r2SCAN+U gives TiCr2O5 (Cmcm) an energy of a vacancy of O in a face of 5.14 eV.